DFT results

formula & space group & theory & result \\
\hline
Zn2(TeO3)Cl2 & Pccn & r²SCAN+D4 & net magnetic moment 0.00 μB/formula unit \\
Ba4RhSn & C2/c & r2SCAN & magnetic moment 0.88 μB/formula unit \\